At the r2SCAN+rVV10 with HSE06 band edges level, V_Se in ordered BaSe0.8S0.2 [Immm, #71] (Wyckoff position 4j (0.5, 0, 0.3)) (remark: further charges may be stable) shows an emission width at 300 K (hole capture at charge +1) of 0.42 eV.
According to r2SCAN with HSE06 band edges, O_i in ordered Ba0.25Sr0.75O [Cmmm, #65] (remark: further charges may be stable) has an emission width at 300 K (hole capture at charge -2) of 0.64 eV.
At the r2SCAN with HSE06 band edges level, B_i in α-quartz-type BAsO4 shows an emission width at 300 K (electron capture at charge +3) of 0.82 eV.
At the r2SCAN with HSE06 band edges level, Y_i in YB3O6 [Ibam, #72] shows an emission width at 300 K (hole capture at charge 0) of 0.70 eV.
At the r2SCAN with HSE06 band edges level, Zn_S in 10H-ZnS [P6_3mc, #186] (Wyckoff position 2a (0, 0, 0.28)) shows an emission width at 300 K (hole capture at charge +1) of 0.42 eV.
At the r2SCAN with HSE06 band edges level, Mg_Al in Al2SiO5 [Pnnm, #58] (site multiplicity 4, Wyckoff letter e, coordinates 0 0 0.24) (remark: further charges may be stable) shows an emission width at 300 K (electron capture at charge 0) of 0.85 eV.
According to r2SCAN with HSE06 band edges, Mn_Li in β-Li3TaO4 (Wyckoff site 8f, x = 0.18, y = 0.38, z = 0.36) has an emission width at 300 K (electron capture at charge +2) of 0.85 eV.
At the r2SCAN+rVV10 with HSE06 band edges level, interstitial Hg in HgZnSe2 [Pna21] (remark: further charges may be stable) shows an emission width at 300 K (hole capture at charge +1) of 0.32 eV.